Computed values

CsGdS2 [R-3m], at T = 600 K | r2SCAN+rVV10 | frequency at which the normalised accumulated lattice thermal conductivity for 100 nm crystallites reaches 50%: 55 cm^-1 | frequency at which the normalised accumulated lattice thermal conductivity for 100 nm crystallites reaches 90%: 112 cm^-1
krypton [Fm-3m] | HSE06+D3 | a-axis length: 6.070 Å | ρ: 2.489 g/cm³ | average nearest-neighbor distance: 4.292 Å; vs experimental value: a = 5.81 Å (fcc, below -157.39 C); Kr (solid, Fm-3m): density = 2.8 g/cm³